Compound & Symmetry & Case & Functional & Remark & Result \\
\hline
orthorhombic CuSe2(010) on top of cubic CaF2(111) & - & - & r2SCAN+rVV10 & this method failed a lab check: work of separation & W_sep 0.236 J/m² \\
La3NiGa5 & P-62m & - & r2SCAN meta-GGA & - & σ_abs/V for a small spherical nanoparticle in water at λ = 400–700 nm 12 μm²/μm³; σ_abs/V for a small spherical nanoparticle in water at λ = 700–1350 nm 4.0 μm²/μm³ \\
TiNi5Si & P4/mmm & neutral Ni_Ti center, 28-atom supercell & HSEsol & - & electronic density of states near the Fermi level (within about 0.4 eV) 0.150 states/eV per atom; spin polarization ratio near the Fermi energy -1.28 %; M_tot per cell 2.006 μB; largest single-site spin moment (m_max) 1.373 μB \\
Cs2MoF5 & P4/mmm & biaxially strained by +0.75% in the (001) plane & PBEsol+DMFT & not the ground state & largest long-lived d-shell local moment in the paramagnetic state 2.853 μB; largest unscreened (instantaneous) d-shell local moment 2.950 μB \\
HgZnS2 & Pmn2_1 & Al_Zn center & r2SCAN with HSE06 band edges & - & donor level (+1/0) above E_v 1.48 eV; donor ionization energy (+1/0) 0.01 eV \\
FeH10C8O12 & P-1 & - & HSE06 hybrid DFT & - & calculated lowest direct bandgap 2.86 eV \\
B2 IrAl & - & n-type conduction & r2SCAN + spin-orbit coupling & The undoped crystal's own electrons and holes change the coefficient by 10 μV/K or more up to 10²¹ per cm³ at 300 K, up to 10²¹ at 600 K and up to 10²¹ at 900 K, and the second set's often at heavier doping and lower temperature too. Those values hang on the overlap, and on giving electrons and holes the same relaxation time. HSE06 gives these bands no gap & Seebeck coefficient at 900 K and a carrier concentration of 1e+18 cm⁻³ -10 μV K⁻¹; Seebeck coefficient at 900 K and a carrier concentration of 1e+19 cm⁻³ -10 μV K⁻¹; Seebeck coefficient at 900 K and a carrier concentration of 1e+20 cm⁻³ -10 μV K⁻¹; Seebeck coefficient at 900 K and a carrier concentration of 1e+21 cm⁻³ -15 μV K⁻¹ \\
RbCaMn2Cl8 & P-3 & - & r2SCAN+U+rVV10 & - & formation enthalpy -1.8 eV/atom \\
SrZn3Sb3 & R-3 & - & r2SCAN+rVV10 & - & Sr 4d PDOS at E_F (states/eV/Sr atom) 0.12; Zn 3d PDOS at E_F (states/eV/Zn atom) 0.019; Sb 5s PDOS at E_F (states/eV/Sb atom) 0.009; Sb 5p PDOS at E_F (states/eV/Sb atom) 0.61 \\
MnTaTe2 & Cmce & - & r2SCAN+rVV10 & - & manganese electric field gradient (V_zz) -4.29 ×10²¹ V/m²; manganese electric field gradient (EFG) asymmetry parameter 0.97; Mn quadrupolar coupling constant C_Q (absolute value) 34.2 MHz; maximum manganese nuclear quadrupole resonance (NQR) frequency 9.09 MHz; tantalum electric field gradient (V_zz) 18.0 ×10²¹ V/m²; tantalum electric field gradient (EFG) asymmetry parameter 0.73 \\
Na3WF8 & C2/c & - & r2SCAN+U & - & tungsten electric field gradient (V_zz) -21.5 ×10²¹ V/m²; tungsten electric field gradient (EFG) asymmetry parameter 0.46 \\
bismuth-IV & - & (001) surface, half a layer of Bi termination above Bi & r2SCAN+rVV10 & - & displacement of surface bismuth atoms away from the middle of the slab -0.79 Å \\
amorphous Zr50Nb29Ta21 & - & - & r2SCAN meta-GGA & a learned potential made the glass & gravimetric density 8.822 g/cm^3; mean coordination number 12.624; avg. bond length 3.113 Å; formation energy 0.175 eV/atom \\
YZrPb & P4/nmm & - & DFT (PBEsol) & - & bulk modulus B 76 GPa \\
Al4P2AsSb & Amm2 & - & r2SCAN meta-GGA & - & lowest zone-centre optic mode frequency (negative when imaginary) 64.71 cm⁻¹; κ_l,avg (300 K) 41.13 W/(m·K); κ_l,avg (300 K, no isotope scattering) 41.91 W/(m·K) \\
stranskiite (CuZn2(AsO4)2) & - & - & r2SCAN meta-GGA & - & net magnetic moment μ 0.0 μB per atom \\
ZrTiB4 & P6/mmm & - & PBEsol+DMFT at 600 K with a fixed double counting & - & smaller of the magnetic-ion shares of the valence and conduction band edge states in DMFT, taken as 0 when no gap exists or a wide band sets it 0.00 % \\
SrPt2Zn3 & P6/mmm & - & r2SCAN meta-GGA & - & bulk modulus B 106 GPa \\
I-42d CuInSe2(110) on P-4m2 InGaP2(100) [zincblende (110)] & - & - & r2SCAN+rVV10 with dielectric-dependent hybrid r2SCAN band edges & not checked against measurements & valence band offset of CuInSe2 with respect to InGaP2 0.18 eV; conduction band offset of CuInSe2 with respect to InGaP2 -0.94 eV \\
Mg4NiAg3 & P4/mmm & - & r2SCAN meta-GGA & - & single-crystal elastic constant C11 102 GPa; single-crystal elastic constant C12 60.8 GPa; single-crystal elastic constant C13 68.4 GPa; single-crystal elastic constant C33 86.4 GPa; single-crystal elastic constant C44 59.2 GPa; single-crystal elastic constant C66 51.2 GPa \\
RbLiTcBr6 & P-31c & - & r2SCAN+rVV10 & - & rubidium electric field gradient (V_zz) -3.05 ×10²¹ V/m²; rubidium electric field gradient (EFG) asymmetry parameter 0.00; Rb quadrupolar coupling constant C_Q (absolute value) 9.85 MHz; maximum rubidium nuclear quadrupole resonance (NQR) frequency 4.93 MHz; lithium electric field gradient (V_zz) 0.01 ×10²¹ V/m²; lithium electric field gradient (EFG) asymmetry parameter 0.03 \\
LuTaSe4 & P2/c & -3% uniaxial strain along [010] & HSE06 hybrid DFT & without LO-TO splitting & highest phonon wavenumber at q = 0 (without LO–TO splitting) 275 cm⁻¹ \\
Ga3Al3O8 & P-1 & - & r2SCAN meta-GGA & - & bulk modulus B 107 GPa \\
Ca4MgSi2N6 & Fddd & Li_Mg center, in the growth limit that most favours this defect & r2SCAN with HSE06 band edges & further charges may be stable & formation energy for E_F in the middle of the band gap 0.17 eV \\